HSE06 gives GaZnAgSe$_3$ (space group Cm) a formation energy of -0.66 eV/atom.

r²SCAN+U predicts that Co$_2$CuPbF$_8$ (space group Cmmm) has a formation energy of -2.21 eV/atom.

r²SCAN gives Nb2RuB2 (space group P4/mnc) a formation energy of -0.69 eV/atom.

r²SCAN predicts that CdMnSe$_2$ (space group P$\bar{6}$m2) (2 + 2 superlattice) (remark: not the ground state) has a formation energy of -0.72 eV/atom.

r²SCAN predicts that VRbCl$_6$ (space group F$\bar{4}$3m) has a formation energy of -1.47 eV/atom.

r²SCAN predicts that LiSr2Pt2Al (space group Ibam) has a formation energy of -0.82 eV/atom.

rVV10 predicts that dehydroxylated pyrophyllite (Al$_2$Si$_4$O$_{11}$) (space group P$\bar{1}$) has a formation energy of -2.95 eV/atom.

r²SCAN gives Ga$_2$Cu$_3$Y (space group Cmmm) a formation energy of -0.42 eV/atom.

r²SCAN+SOC gives NbWCN (space group I41md) a formation energy of -0.36 eV/atom.

r²SCAN gives Ni$_4$Zr (space group Imma) a formation energy of -0.29 eV/atom.

HSEsol predicts that FeB-type HfSi has a formation energy of -0.94 eV/atom. In experiments on it, the formation enthalpy is -142 kJ/mol (298 K).

r²SCAN+rVV10 gives La3CrAl3Ge2 (space group P-62m) (remark: doubtful: it includes the strain energy of another functional's geometry) a formation energy of -0.64 eV/atom.

r²SCAN+rVV10 gives Ge$_2$Se$_3$ (space group R$\bar{3}$m) a formation energy of -0.20 eV/atom.

r²SCAN gives Cu$_3$CrTe$_4$ (space group P$\bar{4}$3m) a formation energy of -0.15 eV/atom.

r²SCAN+rVV10 predicts that CrC3N3H6S6 (space group R-3) has a formation energy of -0.24 eV/atom.

r²SCAN predicts that Co$_2$Ti$_3$Zr$_4$ (space group C2/m) has a formation energy of -0.08 eV/atom.

MS0 predicts that RhPbCl$_6$ (space group R$\bar{3}$m) has a formation energy of -0.76 eV/atom.

r²SCAN predicts that MnKCs$_2$F$_6$ (space group Fm$\bar{3}$m) has a formation energy of -3.05 eV/atom.

r²SCAN predicts that La2Al17 (space group R-3m) has a formation energy of -0.18 eV/atom.

r²SCAN gives Sr6Pb2SO (space group Fm-3m) a formation energy of -1.48 eV/atom.

MACE-MPA-0 (machine-learned potential) gives Rb2KCu3Sb2 (space group R-3m) a formation energy of -0.18 eV/atom.

r²SCAN+rVV10 gives PrRb$_2$Te$_2$Br (space group P$\bar{3}$m1) a formation energy of -1.77 eV/atom.

r²SCAN predicts that MoWVTi (space group F$\bar{4}$3m) has a formation energy of -0.07 eV/atom.

r²SCAN predicts that Ag$_4$YLa (space group Cmmm) has a formation energy of -0.26 eV/atom.